With r2SCAN+rVV10, we obtain for substitutional Al on the Cu site (Al_{Cu}) in CuSrO2 (space group Cmcm) (1 in 8) an electronic density of states near the Fermi level (within about 0.4 eV) of 0.221 states/eV per atom.
Calculations on Pb3Sn2Se6 (space group C2) (on the lattice of Sn2Ge3Se6) with hybrid DFT (HSE06) yield an electronic density of states near the Fermi level (within about 0.4 eV) of 0.159 states/eV per atom.